First-principles data

Compound & Space group & Functional & Remark & Result \\
\hline
Zr4SiGe & I422 & TM & - & conventional cell volume 233.0 Å³; number of formula units Z 2 \\
MnFeNi$_{2}$ & P4/mmm & MACE-MPA-0 (machine-learned potential) & - & unit cell volume (4 atoms) 46.28 Å³ \\
CuNi$_{5}$B$_{6}$ & Cm & DFT (PBEsol) & - & volume of the conventional unit cell (Z = 2) 208.8 Å³ \\
Ac$_{4}$NiMn$_{3}$O$_{12}$ & P4/mnc & r2SCAN+U & - & conventional cell volume 494.8 Å³; number of atoms in the cell 40 \\
CsKTa2O6 & Fm-3m & SevenNet-0 (machine-learned potential) & - & cell volume V 547.0 Å³; number of formula units Z 4 \\
Hf$_{6}$Zr$_{2}$C$_{4}$N & C2/m & DFT (PBEsol) & - & unit cell volume (26 atoms) 386.4 Å³ \\
SrRh$_{4}$Bi$_{12}$ & Im$\bar{3}$ & r2SCAN+rVV10 & - & volume of the conventional unit cell 923.4 Å³; number of formula units Z 2; volume per atom 27.16 Å³ \\
monoclinic zirconium dioxide & - & PET-OMAD-S (machine-learned potential) & - & cell volume V (Z = 4) 139.3 Å³ \\
ScYAl2O6 & P-3m1 & SevenNet-l3i5 (machine-learned potential) & - & unit cell volume 113.1 Å³; number of atoms in the cell 10 \\
Co2PtRh12 & I4/m & PET-OMat-S (machine-learned potential) & - & unit cell volume (30 atoms) 414.2 Å³ \\
zirconium dialuminide & Imma & DFT (r2SCAN) & - & unit cell volume 217.3 Å³; number of atoms in the cell 12 \\
PdPtTe$_{4}$ & C2/m & SevenNet-l3i5 (machine-learned potential) & - & unit cell volume (Z = 2) 308.9 Å³ \\
V$_{2}$Al$_{3}$ & C2/m & DFT (PBEsol) & - & unit cell volume 142.3 Å³; number of formula units Z 2 \\
Au$_{3}$Sn$_{2}$Bi$_{2}$ & C2/m & DFT (r2SCAN) & - & volume of the conventional unit cell (Z = 2) 364.6 Å³; volume per atom 26.04 Å³ \\
Ba$_{2}$Al$_{4}$Si$_{3}$As & P$\bar{4}$m2 & AM05 & - & volume of the unit cell 218.2 Å³; number of atoms in the cell 10 \\
Mg$_{3}$ZnO$_{4}$ & Imm2 & PET-MAD-S 1.6+D3(BJ) (machine-learned potential) & - & conventional cell volume 174.6 Å³; number of atoms in the cell 16 \\
CrRh$_{2}$Pd & P4/mmm & DFT (r2SCAN) & - & conventional cell volume (Z = 1) 55.36 Å³ \\
In$_{3}$Al$_{2}$As$_{5}$ & I$\bar{4}$m2 & r2SCAN+D4 & - & cell volume V 516.8 Å³; number of formula units Z 2; volume per atom 25.84 Å³ \\
TaHf$_{5}$C$_{4}$Si$_{2}$ & P$\bar{3}$m1 & DFT (LDA) & - & unit cell volume 164.4 Å³; number of formula units Z 1 \\
LiIn$_{2}$ & P6$_{3}$/mmc & DFT (r2SCAN) & - & volume of the unit cell 154.4 Å³; number of atoms in the cell 6 \\
ThOsH6 & R-3m & PBEsol0 & - & unit cell volume (hexagonal axes) 199.8 Å³; number of atoms in the cell 24; volume per atom 8.326 Å³ \\
fergusonite lanthanum niobate & C2/c & SevenNet-l3i5 (machine-learned potential) & doubtful & unit cell volume (Z = 4) 348.6 Å³ \\
Nb4Ni & Fmmm & DFT (PBEsol) & - & conventional cell volume 321.3 Å³; number of formula units Z 4 \\
Ba3O & Cmme & MACE-MPA-0 (machine-learned potential) & - & unit-cell volume 902.4 Å³; number of formula units Z 4 \\
Al2AsPO8 & I-4 & DFT (PBEsol) & - & cell volume V (48 atoms) 767.8 Å³ \\
Cd$_{3}$Hg$_{2}$S$_{5}$ & Imm2 & DFT (r2SCAN) & - & conventional cell volume 514.7 Å³; number of atoms in the cell 20 \\
La$_{3}$AgSn$_{3}$ & C2/m & DFT (r2SCAN) & - & cell volume V 833.8 Å³; number of atoms in the cell 28 \\
BaSr2Ca2Te5 & C2/m & DFT (PBEsol) & - & unit cell volume (20 atoms) 703.4 Å³ \\
Th$_{2}$Pa$_{2}$U & C2/m & DFT (PBE) & - & unit cell volume 270.2 Å³; number of atoms in the cell 10 \\
CaPbZr$_{2}$O$_{6}$ & Pmm2 & DFT (PBEsol) & - & unit cell volume (Z = 1) 142.0 Å³ \\
TiFePt$_{2}$ & Pmmn & DFT (r2SCAN) & - & cell volume 116.6 Å³; number of atoms in the cell 8 \\
CaC2 & R-3m & DFT (LDA) & - & volume of the conventional unit cell (hexagonal axes) 141.9 Å³; number of formula units Z 3 \\